We ran DFT (PBEsol) on Heusler TiPd₂Sn (Fm3̄m, No. 225) and found that its volume of the conventional unit cell (16 atoms) is 259.5 Å³. When ZrNb₂V₃N₆ (P3m1, No. 156) is calculated with PET-OMAD-S (machine-learned potential), the volume of the conventional unit cell is 115.3 Å³ and the number of atoms in the cell is 12. When Ge4Sn2S4TeSe (Cm) is calculated with DFT (r2SCAN) (remark: doubtful: it relaxed to a cell whose proportions differ from the given one's by over 8%), the volume of the conventional unit cell is 588.6 Å³ and the number of formula units Z is 2. We ran DFT (r2SCAN) on Au₂HgSnS₂Te₂ (Fmm2, No. 42) and found that its volume of the conventional unit cell (Z = 4) is 914.7 Å³. We ran DFT (PBEsol) on GaAl2As3 (P3m1) and found that its volume of the conventional unit cell (6 atoms) is 137.0 Å³ and its volume per atom is 22.84 Å³. When SrIn₂Se₄ (Fddd, No. 70) is calculated with r2SCAN+rVV10, the volume of the conventional unit cell (Z = 32) is 6525 Å³. When PbSi₂Ge₃ (Imm2, No. 44) is calculated with DFT (PBEsol), the volume of the conventional unit cell is 289.2 Å³, the number of atoms in the cell is 12 and the volume per atom is 24.10 Å³. When LuScO₃ (R3̄, No. 148) is calculated with DFT (PBE), the volume of the conventional unit cell (hexagonal axes, 30 atoms) is 386.1 Å³. We ran DFT (r2SCAN) on NaCuPaSe₄ (P2₁/m, No. 11) and found that its volume of the conventional unit cell (14 atoms) is 338.1 Å³. We ran DFT (r2SCAN) on CuSbTe (Pnma, No. 62) and found that its volume of the conventional unit cell (Z = 4) is 341.4 Å³. When Ho2CuGe6 (Amm2) is calculated with DFT (r2SCAN), the volume of the conventional unit cell is 344.3 Å³, the number of atoms in the cell is 18 and the volume per atom is 19.13 Å³. When ZrW2N4 (Pnnm) is calculated with r2SCAN+rVV10, the volume of the conventional unit cell is 158.8 Å³ and the number of formula units Z is 2. When TiTe₅ (P2/m, No. 10) is calculated with r2SCAN+rVV10, the volume of the conventional unit cell (Z = 1) is 187.3 Å³ and the volume per atom is 31.22 Å³. When LiPr2O3H (Immm) is calculated with DFT (r2SCAN), the volume of the conventional unit cell is 163.9 Å³ and the number of atoms in the cell is 14. We ran DFT (r2SCAN) on K2SO3 (P-3m1) and found that its volume of the conventional unit cell (12 atoms) is 212.9 Å³ and its volume per atom is 17.74 Å³. When Cu2SSe (P3m1) is calculated with DFT (PBE), the volume of the conventional unit cell (8 atoms) is 153.8 Å³ and the volume per atom is 19.22 Å³.